First-principles data

BaNb2O6 (C2/m), absolute temperature 300 K by r2SCAN meta-GGA -> frequency below which heat is carried in 100 nm grains (50%) 97 cm-1, frequency below which heat is carried in 100 nm grains (90%) 515 cm-1
Fr2NaVCl6 (Fm-3m) by r2SCAN+U+rVV10 -> nearest neighbours (V–Cl) 2.40 Å, nearest neighbours (Na–Cl) 2.77 Å, nearest neighbours (Fr–Cl) 3.66 Å
BaEuAg2S2F2 (P4mm) by r2SCAN meta-GGA -> sunlight absorbed by an opaque piece 83 %, daylight through a 10 nm film 86 %, width of hyperbolic range 0.00 eV, mean interband ε2 from 800 to 2500 nm 0.99
Li3PaTi2Te6 (C2/m) by r2SCAN+rVV10 -> states at the Fermi level 0.066 per eV per atom
Ta2Nb5Mo4 (C2/m) by r2SCAN meta-GGA -> electrons per atom (filled shells, Ta 5d) 3.9, band centre from the Fermi level (filled shells, Ta 5d) -2.00 eV, electrons per atom (filled shells, Nb 4d) 4.2, band centre from the Fermi level (filled shells, Nb 4d) -1.89 eV, electrons per atom (filled shells, Mo 4d) 5.3, band centre from the Fermi level (filled shells, Mo 4d) -1.93 eV
Cmcm FeAl6(100)/I4/mmm Ba2ZrO4(001) stack by r2SCAN+rVV10 -> shortest distance across 1.82 Å, interface dipole 3.48 eV
Zr2Si/Si(111) stack, with P segregated at the interface by r2SCAN meta-GGA -> interface energy 0.49 J/m²
BaSr3Pu2N6 (C2/m) by r2SCAN meta-GGA -> electron density of states mass 8.9 m_e, effective density of conduction states at 300 K 6.6e+20 per cm³, distance to the next conduction band of its spin 0.00 eV, hole mass 4.1 m_e, hole density of states mass 3.4 m_e, effective density of valence states at 300 K 1.6e+20 per cm³